DFT results

With DFT-r2SCAN, we obtain for BaCuGa (P213) a unit cell volume of 307.8 Å³, a number of formula units Z of 4 and a volume per atom of 25.65 Å³.
Calculations on Magnéli phase tetravanadium heptoxide with r²SCANh yield a volume of the conventional unit cell (Z = 2) of 220.9 Å³.
Calculations on Al$_{5}$RuTaTi (P4/mmm) with TPSS yield a unit cell volume (Z = 1) of 122.3 Å³.
With PET-MAD-S 1.6 (machine-learned potential), we obtain for HfSi$_{2}$O$_{6}$ (C222) a volume of the unit cell of 303.2 Å³ and a number of formula units Z of 2.
With DFT-PBEsol, we obtain for YBa (P$\bar{3}$m1) a cell volume of 159.9 Å³, a number of formula units Z of 2 and a volume per atom of 39.97 Å³.
With SCAN, we obtain for AlAgLi$_{2}$ (F$\bar{4}$3m) a unit cell volume of 238.5 Å³ and a number of formula units Z of 4.
With r²SCAN+rVV10, we obtain for Ni$_{2}$CoTa (Fmmm) a volume of the conventional unit cell (16 atoms) of 188.7 Å³.
Calculations on Zn$_{4}$O$_{3}$S (I$\bar{4}$2m) with r²SCAN+rVV10 yield a volume of the conventional unit cell of 213.1 Å³ and a number of formula units Z of 2.
Calculations on Pt$_{3}$MnO$_{6}$ (Cmmm) with DFT-PBEsol (remark: not the ground state) yield a unit cell volume (20 atoms) of 225.3 Å³ and a volume per atom of 11.27 Å³.
With DFT-PBE, we obtain for MoZrCN (P3m1) a volume of the unit cell (Z = 1) of 46.72 Å³ and a volume per atom of 11.68 Å³.
With DFT-PBEsol, we obtain for GeSi$_{7}$C$_{8}$ (P$\bar{4}$m2) a unit cell volume of 168.4 Å³ and a number of atoms in the cell of 16.
Calculations on C (Fd-3m) with vdW-DF2 yield a cell volume V (8 atoms) of 48.55 Å³.
Calculations on MgY2SiN4 (I-42m) with SevenNet-0 (machine-learned potential) yield a volume of the conventional unit cell of 238.5 Å³ and a number of formula units Z of 2.
With r²SCAN+rVV10, we obtain for AlK$_{2}$ICl$_{4}$ (Pbcm) a cell volume of 1036 Å³ and a number of atoms in the cell of 32.
Calculations on PbKAsF$_{6}$ (P3) with r²SCAN+rVV10 yield a unit cell volume (9 atoms) of 138.7 Å³ and a volume per atom of 15.41 Å³.
With SevenNet-l3i5 (machine-learned potential), we obtain for PtY$_{2}$O$_{2}$ (I4/mmm) a unit cell volume of 180.6 Å³ and a number of formula units Z of 2.